Crystal; Space group; Theory; E above hull [meV atom⁻¹]; Cohesive energy (E_coh) [eV atom⁻¹]; Density of states at the Fermi level [per eV per atom]; Sommerfeld constant without mass enhancement [mJ/(mol K²)]; ρ_calc [g/cc]; Spin-orbit-corrected formation energy per atom [eV atom⁻¹]
TiTa2Pt; P42/mmc; DFT-r2SCAN; 8; 7.14; 0.43; 4.08; 14.97; -0.587